{"compound": "CoCrN2", "space_group": "I-42d, No. 122", "method": "DFT-r2SCAN", "distance to the convex hull [meV atom⁻¹]": 78, "atomization energy per atom [eV/atom]": 4.81, "density of states at the Fermi level [per eV per atom]": 0.08, "band-structure Sommerfeld coefficient γ_band [mJ/(mol K²)]": 0.76, "mass per unit volume [g cm⁻³]": 5.56}
{"compound": "La2ZrAu3Al4", "space_group": "P-4m2, No. 115", "method": "DFT-r2SCAN", "distance to the convex hull [meV atom⁻¹]": 79, "atomization energy per atom [eV/atom]": 4.52, "density of states at the Fermi level [per eV per atom]": 0.55, "band-structure Sommerfeld coefficient γ_band [mJ/(mol K²)]": 12.9, "mass per unit volume [g cm⁻³]": 8.19, "ΔH_f (incl. SOC) [eV/atom]": -0.733}
{"compound": "NbNi2Al5", "space_group": "I4/mmm, No. 139", "method": "DFT-r2SCAN", "distance to the convex hull [meV atom⁻¹]": 28, "atomization energy per atom [eV/atom]": 4.77, "density of states at the Fermi level [per eV per atom]": 0.28, "band-structure Sommerfeld coefficient γ_band [mJ/(mol K²)]": 5.36, "mass per unit volume [g cm⁻³]": 5.19}
{"compound": "Sr2NiPt", "space_group": "Amm2, No. 38", "method": "DFT-r2SCAN", "distance to the convex hull [meV atom⁻¹]": 80, "atomization energy per atom [eV/atom]": 3.94, "density of states at the Fermi level [per eV per atom]": 0.52, "band-structure Sommerfeld coefficient γ_band [mJ/(mol K²)]": 4.96, "mass per unit volume [g cm⁻³]": 6.68, "ΔH_f (incl. SOC) [eV/atom]": -0.437}
{"compound": "Sc2MnIr3Si4", "space_group": "P-4m2", "method": "DFT-r2SCAN", "distance to the convex hull [meV atom⁻¹]": 65, "atomization energy per atom [eV/atom]": 6.04, "density of states at the Fermi level [per eV per atom]": 0.53, "band-structure Sommerfeld coefficient γ_band [mJ/(mol K²)]": 12.5, "mass per unit volume [g cm⁻³]": 8.82, "ΔH_f (incl. SOC) [eV/atom]": -0.907}
{"compound": "CaRh2GeSi", "space_group": "I4mm, No. 107", "method": "DFT-r2SCAN", "distance to the convex hull [meV atom⁻¹]": 0.0, "atomization energy per atom [eV/atom]": 5.26, "density of states at the Fermi level [per eV per atom]": 0.27, "band-structure Sommerfeld coefficient γ_band [mJ/(mol K²)]": 3.25, "mass per unit volume [g cm⁻³]": 6.69}
{"compound": "CrRh6Ir2", "space_group": "C2/m, No. 12", "method": "DFT-r2SCAN", "distance to the convex hull [meV atom⁻¹]": 30, "atomization energy per atom [eV/atom]": 5.66, "density of states at the Fermi level [per eV per atom]": 1.08, "band-structure Sommerfeld coefficient γ_band [mJ/(mol K²)]": 22.86, "mass per unit volume [g cm⁻³]": 14.16, "ΔH_f (incl. SOC) [eV/atom]": -0.071}
{"compound": "La6Mg5Ag", "space_group": "Cmmm, No. 65", "method": "DFT-r2SCAN", "distance to the convex hull [meV atom⁻¹]": 18, "atomization energy per atom [eV/atom]": 3.05, "density of states at the Fermi level [per eV per atom]": 0.92, "band-structure Sommerfeld coefficient γ_band [mJ/(mol K²)]": 25.9, "mass per unit volume [g cm⁻³]": 4.77}
{"compound": "Ba2Pd2Zn15", "space_group": "R-3m, No. 166", "method": "DFT-r2SCAN", "distance to the convex hull [meV atom⁻¹]": 71, "atomization energy per atom [eV/atom]": 2.06, "density of states at the Fermi level [per eV per atom]": 0.29, "band-structure Sommerfeld coefficient γ_band [mJ/(mol K²)]": 13.1, "mass per unit volume [g cm⁻³]": 7.36}
{"compound": "BaSrPd", "space_group": "P3m1, No. 156", "method": "r2SCAN+rVV10", "distance to the convex hull [meV atom⁻¹]": 39, "atomization energy per atom [eV/atom]": 3.26, "density of states at the Fermi level [per eV per atom]": 0.39, "band-structure Sommerfeld coefficient γ_band [mJ/(mol K²)]": 2.73, "mass per unit volume [g cm⁻³]": 4.37}
{"compound": "ScHf5N6", "space_group": "C2/m", "method": "DFT-r2SCAN", "distance to the convex hull [meV atom⁻¹]": 14, "atomization energy per atom [eV/atom]": 7.35, "density of states at the Fermi level [per eV per atom]": 0.28, "band-structure Sommerfeld coefficient γ_band [mJ/(mol K²)]": 7.9, "mass per unit volume [g cm⁻³]": 12.26, "ΔH_f (incl. SOC) [eV/atom]": -1.963}
{"compound": "Ti6FeIn2", "space_group": "Amm2, No. 38", "method": "DFT-r2SCAN", "distance to the convex hull [meV atom⁻¹]": 65, "atomization energy per atom [eV/atom]": 4.32, "density of states at the Fermi level [per eV per atom]": 0.77, "band-structure Sommerfeld coefficient γ_band [mJ/(mol K²)]": 16.38, "mass per unit volume [g cm⁻³]": 5.98}